Simulation summary

| Crystal | Space group | Functional | E above hull [meV atom⁻¹] | Cohesive energy (E_coh) [eV per atom] | Density of states at the Fermi energy [per eV per atom] | Unrenormalized Sommerfeld coefficient γ_0 [mJ/(mol K²)] | Mass density [g cm⁻³] | Spin-orbit-corrected formation energy per atom [eV per atom] |
|---|---|---|---|---|---|---|---|---|
| AlGaAuCa | Amm2 | r²SCAN | 53 | 3.61 | 0.26 | 2.48 | 7.03 | -0.645 |